First-principles data

IrMnO6Sr (space group P312) by r2SCAN+U (remark: without LO-TO splitting) → top optical phonon 718 cm⁻¹